{"formula": "BaCa₆O₁₇P₄(011̄2) surface", "sg": "R3̄m, rhombohedral", "case": "outermost layer 2 O, subsurface Ca, from the bulk band edges", "xc": "r²SCAN", "surface ionisation energy [eV]": 5.2}